DFT results

cubic CoTiAl (F-43m) was studied in DFT-r2SCAN, where its unit-cell volume (12 atoms) equals 197.2 Å³.